First-principles data

Within DFT (r2SCAN), Cu2MgAl2Te5 (C2) is found to have a total magnetic moment of 0.00 μB/formula unit.
CeGaO3 (Pm-3m) was studied in DFT (r2SCAN) (remark: another spin order may be lower), where its total magnetic moment equals 1.0 μB/formula unit.
Within DFT (r2SCAN), KAu2Cd3 (C2/m) is found to have a total magnetic moment of 0.00 μB/formula unit.
PtSeCl (C2/m) was studied in r2SCAN+rVV10, where its total magnetic moment equals 0.00 μB/formula unit.
Within DFT (r2SCAN), Mg2Ir5AlB2 (P4/mbm) is found to have a total magnetic moment of 0.00 μB/formula unit.
FeNiRh4Al2 (P4/mmm) was studied in DFT (r2SCAN), where its total magnetic moment equals 6.43 μB/formula unit.
Within r2SCAN+rVV10, Pb3CdO4Br2 (I-4m2) is found to have a total magnetic moment of 0.00 μB/formula unit.
cesium tetrafluorooxovanadate(V) (Pnma) was studied in PBE+U, where its total magnetic moment equals 0.00 μB/formula unit.
dilanthanum trisulfide (I-42d) was studied in r2SCAN+rVV10, where its total magnetic moment equals 0.00 μB/formula unit.
BeCrN2 (R3m) was studied in DFT-PBEsol, where its total magnetic moment equals 0.00 μB/formula unit.
Within DFT (r2SCAN), MnCoNi14 (Amm2) is found to have a total magnetic moment of 15.37 μB/formula unit.
Within DFT (r2SCAN), Y2Fe3Si5 (P4/mnc) is found to have a total magnetic moment of 0.00 μB/formula unit.
Zn3Ge3N4 (P2) was studied in DFT (r2SCAN), where its total magnetic moment equals 0.00 μB/formula unit.
HfCrAl6 (P4/mmm) was studied in DFT-PBEsol (remark: other calculations of this phase find no net moment), where its total magnetic moment equals 1.55 μB/formula unit.
defect chalcopyrite CdAl2Te4 (I-4) was studied in r2SCAN+rVV10, where its total magnetic moment equals 0.00 μB/formula unit.
Within r2SCAN+rVV10, ZnMn2SiS5 (C2) is found to have a total magnetic moment of 0.00 μB/formula unit.